Computed values

TiV$_2$O$_4$ (space group Cmmm) / r2SCAN+U / net magnetic moment: 0.00 μB/formula unit
Hf$_4$NbC$_5$ (space group R$\bar{3}$m) / r2SCAN meta-GGA / total magnetic moment: 0.00 μB/formula unit
YBiO4 (space group Cmmm) / r2SCAN+rVV10 / magnetic moment per formula unit: 0.00 μB
corundum V2O3 (space group R-3c) / optB88-vdW (remark: not the ground state) / magnetic moment per formula unit: 0.00 μB
ZnSe (space group Amm2) / r2SCAN+rVV10 / magnetic moment per formula unit: 0.00 μB
Ni2IrSn (space group P4/mmm) / r2SCAN meta-GGA / magnetic moment: 0.91 μB per formula unit
Sr2CdZn3P4 (space group Pm) / r2SCAN meta-GGA / magnetic moment per formula unit: 0.00 μB
Nb$_2$CoAl$_4$ (space group Cm) / HSE06 hybrid DFT (remark: another spin order may be lower) / net moment: 1.82 μB/formula unit